Formula; Symmetry; Theory; Result
NiZnZr₄; #97; r2SCAN meta-GGA; "Zr 4d partial density of states at the Fermi level per eV per Zr atom 1.25; Ni 3d partial density of states at the Fermi level per eV per Ni atom 0.48; Zn 3d partial density of states at the Fermi level per eV per Zn atom 0.025"
MnNi₂Pt₈; #12; r2SCAN meta-GGA; "Mn 3d partial density of states at the Fermi level per eV per Mn atom 0.22; Ni 3d partial density of states at the Fermi level per eV per Ni atom 0.95; Pt 5d partial density of states at the Fermi level per eV per Pt atom 0.74"
Pt₄Rh; #166; r2SCAN meta-GGA; "Rh 4d partial density of states at the Fermi level per eV per Rh atom 1.38; Pt 5d partial density of states at the Fermi level per eV per Pt atom 1.16"
Sc3CoNi8; R3m; r2SCAN meta-GGA; "Sc 3d partial density of states at the Fermi level per eV per Sc atom 0.41; Co 3d partial density of states at the Fermi level per eV per Co atom 0.57; Ni 3d partial density of states at the Fermi level per eV per Ni atom 0.68"
AlGe; #36; r2SCAN meta-GGA; "Al 3p partial density of states at the Fermi level per eV per Al atom 0.068; Ge 4s partial density of states at the Fermi level per eV per Ge atom 0.015; Ge 4p partial density of states at the Fermi level per eV per Ge atom 0.18"
CeEuN2; R-3m; r2SCAN meta-GGA; "Ce 5d partial density of states at the Fermi level per eV per Ce atom 0.061; Ce 4f partial density of states at the Fermi level per eV per Ce atom 0.29; Eu 5d partial density of states at the Fermi level per eV per Eu atom 0.076; Eu 4f partial density of states at the Fermi level per eV per Eu atom 2.52; N 2p partial density of states at the Fermi level per eV per N atom 0.045"
BCu₂LaRh₂; #35; r2SCAN meta-GGA; "La 5d partial density of states at the Fermi level per eV per La atom 0.58; La 4f partial density of states at the Fermi level per eV per La atom 0.059; Rh 4d partial density of states at the Fermi level per eV per Rh atom 0.38; Cu 3d partial density of states at the Fermi level per eV per Cu atom 0.11; B 2p partial density of states at the Fermi level per eV per B atom 0.25"
Pd5AgAl6; P2/m; r2SCAN meta-GGA; "Pd 4d partial density of states at the Fermi level per eV per Pd atom 0.17; Ag 4d partial density of states at the Fermi level per eV per Ag atom 0.054; Al 3p partial density of states at the Fermi level per eV per Al atom 0.28"
Y8SiBi3Te4; R-3m; r²SCAN+rVV10; "Y 4d partial density of states at the Fermi level per eV per Y atom 0.64; Si 3p partial density of states at the Fermi level per eV per Si atom 0.084; Bi 6s partial density of states at the Fermi level per eV per Bi atom 0.004; Bi 6p partial density of states at the Fermi level per eV per Bi atom 0.097; Te 5s partial density of states at the Fermi level per eV per Te atom 0.005; Te 5p partial density of states at the Fermi level per eV per Te atom 0.076"
BaPtBiSb; Cmcm; r²SCAN+rVV10; "Ba 5d partial density of states at the Fermi level per eV per Ba atom 0.19; Pt 5d partial density of states at the Fermi level per eV per Pt atom 0.22; Bi 6s partial density of states at the Fermi level per eV per Bi atom 0.033; Bi 6p partial density of states at the Fermi level per eV per Bi atom 0.30; Sb 5s partial density of states at the Fermi level per eV per Sb atom 0.033; Sb 5p partial density of states at the Fermi level per eV per Sb atom 0.31"
Sc6GeSb2Te3; C2/m; r2SCAN meta-GGA; "Sc 3d partial density of states at the Fermi level per eV per Sc atom 0.71; Ge 4s partial density of states at the Fermi level per eV per Ge atom 0.002; Ge 4p partial density of states at the Fermi level per eV per Ge atom 0.054; Sb 5s partial density of states at the Fermi level per eV per Sb atom 0.004; Sb 5p partial density of states at the Fermi level per eV per Sb atom 0.069; Te 5s partial density of states at the Fermi level per eV per Te atom 0.003"
LaRh₉Sr₂; #166; r2SCAN meta-GGA; "Sr 4d partial density of states at the Fermi level per eV per Sr atom 0.18; La 5d partial density of states at the Fermi level per eV per La atom 0.30; La 4f partial density of states at the Fermi level per eV per La atom 0.052; Rh 4d partial density of states at the Fermi level per eV per Rh atom 0.97"
Pd₂SnSr₅; #140; r2SCAN meta-GGA; "Sr 4d partial density of states at the Fermi level per eV per Sr atom 0.53; Pd 4d partial density of states at the Fermi level per eV per Pd atom 0.097; Sn 5s partial density of states at the Fermi level per eV per Sn atom 0.034; Sn 5p partial density of states at the Fermi level per eV per Sn atom 0.53"
CoRh₂Zn; #225; r2SCAN meta-GGA; "Co 3d partial density of states at the Fermi level per eV per Co atom 1.15; Rh 4d partial density of states at the Fermi level per eV per Rh atom 0.89; Zn 3d partial density of states at the Fermi level per eV per Zn atom 0.022"
Ni₄Sb₉Sn₃; #8; r2SCAN meta-GGA; "Ni 3d partial density of states at the Fermi level per eV per Ni atom 0.38; Sn 5s partial density of states at the Fermi level per eV per Sn atom 0.036; Sn 5p partial density of states at the Fermi level per eV per Sn atom 0.24; Sb 5s partial density of states at the Fermi level per eV per Sb atom 0.062; Sb 5p partial density of states at the Fermi level per eV per Sb atom 0.20"
InTa₂Ti₄; #12; r2SCAN meta-GGA; "Ti 3d partial density of states at the Fermi level per eV per Ti atom 0.94; Ta 5d partial density of states at the Fermi level per eV per Ta atom 0.85; In 5s partial density of states at the Fermi level per eV per In atom 0.026; In 5p partial density of states at the Fermi level per eV per In atom 0.25"
As₃Be₃La; #62; r2SCAN meta-GGA; "La 5d partial density of states at the Fermi level per eV per La atom 0.046; La 4f partial density of states at the Fermi level per eV per La atom 0.006; As 4s partial density of states at the Fermi level per eV per As atom 0.001; As 4p partial density of states at the Fermi level per eV per As atom 0.017"
Te₈Y₅; #12; r²SCAN+rVV10; "Y 4d partial density of states at the Fermi level per eV per Y atom 0.097; Te 5s partial density of states at the Fermi level per eV per Te atom 0.004; Te 5p partial density of states at the Fermi level per eV per Te atom 0.58"
Al₇Ga; #225; r2SCAN meta-GGA; "Ga 4s partial density of states at the Fermi level per eV per Ga atom 0.11; Ga 4p partial density of states at the Fermi level per eV per Ga atom 0.23; Al 3p partial density of states at the Fermi level per eV per Al atom 0.27"
FeIr₃Y₂; #166; r2SCAN meta-GGA; "Y 4d partial density of states at the Fermi level per eV per Y atom 0.30; Fe 3d partial density of states at the Fermi level per eV per Fe atom 0.59; Ir 5d partial density of states at the Fermi level per eV per Ir atom 0.44"
Ag₅Ca₂Mg₅; #47; r2SCAN meta-GGA; "Ca 3d partial density of states at the Fermi level per eV per Ca atom 0.59; Ag 4d partial density of states at the Fermi level per eV per Ag atom 0.030"
Fe8Co2Rh; C2/m; r2SCAN meta-GGA; "Fe 3d partial density of states at the Fermi level per eV per Fe atom 0.30; Co 3d partial density of states at the Fermi level per eV per Co atom 0.20; Rh 4d partial density of states at the Fermi level per eV per Rh atom 0.20"
GeMgYb; #62; r2SCAN meta-GGA; "Yb 5d partial density of states at the Fermi level per eV per Yb atom 0.22; Yb 4f partial density of states at the Fermi level per eV per Yb atom 1.64; Ge 4s partial density of states at the Fermi level per eV per Ge atom 0.007; Ge 4p partial density of states at the Fermi level per eV per Ge atom 0.12"
B₂CLa₂Ru₂; #12; r2SCAN meta-GGA; "La 5d partial density of states at the Fermi level per eV per La atom 0.61; La 4f partial density of states at the Fermi level per eV per La atom 0.069; Ru 4d partial density of states at the Fermi level per eV per Ru atom 0.49; B 2p partial density of states at the Fermi level per eV per B atom 0.23; C 2p partial density of states at the Fermi level per eV per C atom 0.15"